Simulation summary

formula; space group; theory; result
MgMnTi₂O₆; R3; r2SCAN+U; "one-dimensional rms displacement of Mg atoms at 0 K 0.050 Å; one-dimensional rms displacement of Mn atoms at 0 K 0.043 Å; one-dimensional rms displacement of Ti atoms at 0 K 0.038 Å; one-dimensional rms displacement of O atoms at 0 K 0.053 Å"
Hg2P3Cl; C2/c; r²SCAN; "one-dimensional rms displacement of Hg atoms at 0 K 0.041 Å; one-dimensional rms displacement of P atoms at 0 K 0.048 Å; one-dimensional rms displacement of Cl atoms at 0 K 0.067 Å"
La₅Sn₃; P6₃/mcm; r²SCAN; "one-dimensional rms displacement of La atoms at 0 K 0.042 Å; one-dimensional rms displacement of Sn atoms at 0 K 0.041 Å"
TlTeF₅; Pnma; r2SCAN+rVV10; "one-dimensional rms displacement of Tl atoms at 0 K 0.045 Å; one-dimensional rms displacement of Te atoms at 0 K 0.041 Å; one-dimensional rms displacement of F atoms at 0 K 0.076 Å"
Cs3Ta(O2)4; I-42m; r²SCAN; "one-dimensional rms displacement of Cs atoms at 0 K 0.050 Å; one-dimensional rms displacement of Ta atoms at 0 K 0.034 Å; one-dimensional rms displacement of O atoms at 0 K 0.069 Å"
BeSiP₂; I4̄2d; r²SCAN; "one-dimensional rms displacement of Be atoms at 0 K 0.065 Å; one-dimensional rms displacement of Si atoms at 0 K 0.046 Å; one-dimensional rms displacement of P atoms at 0 K 0.046 Å"
GaSiAsS; P3m1; r2SCAN+rVV10; "one-dimensional rms displacement of Ga atoms at 0 K 0.045 Å; one-dimensional rms displacement of Si atoms at 0 K 0.050 Å; one-dimensional rms displacement of As atoms at 0 K 0.043 Å; one-dimensional rms displacement of S atoms at 0 K 0.052 Å"
Si5O(PO4)6; R-3; r²SCAN; "one-dimensional rms displacement of Si atoms at 0 K 0.040 Å; one-dimensional rms displacement of P atoms at 0 K 0.037 Å; one-dimensional rms displacement of O atoms at 0 K 0.054 Å"
thiospinel NiCo₂S₄; -; r²SCAN; "one-dimensional rms displacement of Ni atoms at 0 K 0.040 Å; one-dimensional rms displacement of Co atoms at 0 K 0.039 Å; one-dimensional rms displacement of S atoms at 0 K 0.045 Å"
Ca₃ZnON₂; P4/mmm; r²SCAN; "one-dimensional rms displacement of Ca atoms at 0 K 0.046 Å; one-dimensional rms displacement of Zn atoms at 0 K 0.043 Å; one-dimensional rms displacement of O atoms at 0 K 0.061 Å; one-dimensional rms displacement of N atoms at 0 K 0.058 Å"
K₂MoO₂(P₂O₇); C2/c; r²SCAN; "one-dimensional rms displacement of K atoms at 0 K 0.065 Å; one-dimensional rms displacement of Mo atoms at 0 K 0.038 Å; one-dimensional rms displacement of P atoms at 0 K 0.044 Å; one-dimensional rms displacement of O atoms at 0 K 0.064 Å"
Li₂PaWO₆; P1̄; r²SCAN; "one-dimensional rms displacement of Li atoms at 0 K 0.087 Å; one-dimensional rms displacement of Pa atoms at 0 K 0.027 Å; one-dimensional rms displacement of W atoms at 0 K 0.027 Å; one-dimensional rms displacement of O atoms at 0 K 0.060 Å"
leningradite PbCu₃V₂O₈Cl₂; -; r²SCAN; "one-dimensional rms displacement of Pb atoms at 0 K 0.039 Å; one-dimensional rms displacement of Cu atoms at 0 K 0.044 Å; one-dimensional rms displacement of V atoms at 0 K 0.038 Å; one-dimensional rms displacement of O atoms at 0 K 0.060 Å; one-dimensional rms displacement of Cl atoms at 0 K 0.062 Å"
InGaO₃; R3̄; r²SCAN; "one-dimensional rms displacement of In atoms at 0 K 0.032 Å; one-dimensional rms displacement of Ga atoms at 0 K 0.036 Å; one-dimensional rms displacement of O atoms at 0 K 0.052 Å"
Zn₃Fe₈GaO₁₆; Pm; r2SCAN+U; "one-dimensional rms displacement of Zn atoms at 0 K 0.041 Å; one-dimensional rms displacement of Fe atoms at 0 K 0.040 Å; one-dimensional rms displacement of Ga atoms at 0 K 0.036 Å; one-dimensional rms displacement of O atoms at 0 K 0.053 Å"
YBiO₃; R3c; r²SCAN; "one-dimensional rms displacement of Y atoms at 0 K 0.036 Å; one-dimensional rms displacement of Bi atoms at 0 K 0.033 Å; one-dimensional rms displacement of O atoms at 0 K 0.061 Å"